Sc4S [R-3m]
functional: r²SCAN
formation energy per atom: -0.80 eV/atom

SnSe2 on TeO2
functional: r2SCAN+rVV10 with HSE06 band edges
remark: this method failed a lab check: barrier for holes
band offset VBM(bottom layer) − VBM(top layer): -0.133 eV